DFT results

[r2SCAN+U] SrTi₄O₈ in P-1, triclinic: elastic tensor component C45 = 0.7 GPa, elastic tensor component C46 = 1.1 GPa, elastic tensor component C56 = -6.6 GPa
[r²SCAN] Sr3RuN3 in Cmcm: elastic tensor component C11 = 152 GPa, elastic tensor component C12 = 48.3 GPa, elastic tensor component C13 = 38.9 GPa, elastic tensor component C22 = 144 GPa, elastic tensor component C23 = 33.8 GPa, elastic tensor component C33 = 174 GPa